Simulation summary

Formula  Symmetry  Method  Result
Ag$_{4}$Cl$_{3}$F  No. 59  r2SCAN meta-GGA  electron density of states mass 0.39 m_e; effective density of conduction states at 300 K 6.1e+18 per cm³; distance to the next conduction band 1.35 eV; hole mass 1.3 m_e; hole density of states mass 4.5 m_e; effective density of valence states at 300 K 2.4e+20 per cm³
Rb$_{2}$Ca$_{2}$AsP  No. 99  r²SCAN+rVV10  electron density of states mass 0.28 m_e; effective density of conduction states at 300 K 3.8e+18 per cm³; distance to the next conduction band 0.60 eV; hole mass 2.8 m_e; hole density of states mass 3.6 m_e; effective density of valence states at 300 K 1.7e+20 per cm³
Na$_{3}$FeO$_{4}$  No. 13  r²SCAN+U  electron density of states mass 9.3 m_e; effective density of conduction states at 300 K 7.2e+20 per cm³; distance to the next conduction band of its spin 0.00 eV; hole mass 16 m_e; hole density of states mass 15 m_e; effective density of valence states at 300 K 1.5e+21 per cm³
HgBr  No. 139  r²SCAN+rVV10  electron density of states mass 0.78 m_e; effective density of conduction states at 300 K 1.7e+19 per cm³; distance to the next conduction band 4.10 eV; hole mass 0.87 m_e; hole density of states mass 3.8 m_e; effective density of valence states at 300 K 1.9e+20 per cm³
C$_{8}$H$_{6}$F$_{3}$N$_{5}$O$_{2}$  No. 2  r²SCAN+rVV10  electron density of states mass 7.7 m_e; effective density of conduction states at 300 K 5.3e+20 per cm³; distance to the next conduction band 0.11 eV; hole mass 6.1 m_e; hole density of states mass 5.7 m_e; effective density of valence states at 300 K 3.4e+20 per cm³
Cd$_{2}$PaVO$_{6}$  No. 146  r2SCAN meta-GGA  electron density of states mass 0.53 m_e; effective density of conduction states at 300 K 9.7e+18 per cm³; distance to the next conduction band of its spin 0.22 eV; distance to the conduction bottom of the other spin 0.14 eV; hole mass 3.7 m_e; hole density of states mass 4.7 m_e
beta-SeO$_{2}$  -  r²SCAN+rVV10  electron density of states mass 3.1 m_e; effective density of conduction states at 300 K 1.4e+20 per cm³; distance to the next conduction band 0.00 eV; hole mass 2.8 m_e; hole density of states mass 2.9 m_e; effective density of valence states at 300 K 1.3e+20 per cm³
KCaRuCl$_{6}$  No. 163  r²SCAN+rVV10  electron density of states mass 12 m_e; effective density of conduction states at 300 K 1.1e+21 per cm³; distance to the next conduction band of its spin 0.00 eV; hole mass 16 m_e; hole density of states mass 12 m_e; effective density of valence states at 300 K 9.9e+20 per cm³
Ca$_{4}$NpN$_{4}$  No. 12  r2SCAN meta-GGA  electron density of states mass 4.7 m_e; effective density of conduction states at 300 K 2.6e+20 per cm³; distance to the next conduction band of its spin 0.16 eV; hole mass 3.3 m_e; hole density of states mass 4.6 m_e; effective density of valence states at 300 K 2.5e+20 per cm³
C$_{22}$H$_{32}$N$_{2}$O$_{5}$  No. 1  r²SCAN+rVV10  electron density of states mass 4.6 m_e; effective density of conduction states at 300 K 2.5e+20 per cm³; distance to the next conduction band 0.46 eV; hole mass 6.5 m_e; hole density of states mass 10 m_e; effective density of valence states at 300 K 8e+20 per cm³
CuInZrS$_{3}$  No. 11  r2SCAN meta-GGA  electron density of states mass 1.7 m_e; effective density of conduction states at 300 K 5.6e+19 per cm³; distance to the next conduction band 0.24 eV; hole mass 1.4 m_e; hole density of states mass 1.8 m_e; effective density of valence states at 300 K 6e+19 per cm³
Fr2KRuF6  Fm-3m  r2SCAN meta-GGA  electron density of states mass 6.7 m_e; effective density of conduction states at 300 K 4.3e+20 per cm³; distance to the next conduction band of its spin 1.69 eV; distance to the conduction bottom of the other spin 1.55 eV; hole mass 35 m_e; hole density of states mass 24 m_e
CaCd$_{2}$TeO$_{6}$  No. 14  r2SCAN meta-GGA  electron density of states mass 0.30 m_e; effective density of conduction states at 300 K 4.1e+18 per cm³; distance to the next conduction band 2.00 eV; hole mass 8.0 m_e; hole density of states mass 17 m_e; effective density of valence states at 300 K 1.8e+21 per cm³
Cs2GeS4  C2/m  r²SCAN+rVV10  electron density of states mass 2.0 m_e; effective density of conduction states at 300 K 7.1e+19 per cm³; distance to the next conduction band 0.14 eV; hole mass 1.2 m_e; hole density of states mass 2.4 m_e; effective density of valence states at 300 K 9.3e+19 per cm³
C$_{6}$H$_{14}$Cl$_{5}$MoN$_{2}$O$_{2}$  No. 2  r²SCAN+rVV10  electron density of states mass 19 m_e; effective density of conduction states at 300 K 2.1e+21 per cm³; distance to the next conduction band of its spin 0.11 eV; hole density of states mass 21 m_e; effective density of valence states at 300 K 2.4e+21 per cm³; distance to the next valence band of its spin 1.20 eV
ScGaO$_{3}$  No. 194  r2SCAN meta-GGA  electron density of states mass 0.40 m_e; effective density of conduction states at 300 K 6.3e+18 per cm³; distance to the next conduction band 0.96 eV; hole mass 1.3 m_e; hole density of states mass 1.9 m_e; effective density of valence states at 300 K 6.5e+19 per cm³